Calculated properties

According to DFT-r2SCAN, ScNbZr2Ti4As4 in Amm2 has a volume of the conventional unit cell (24 atoms) of 415.3 Å³.
At the r2SCAN+U level, rhombohedral ZnMnO₂ in R3̄m shows a cell volume V (hexagonal axes, Z = 3) of 124.1 Å³.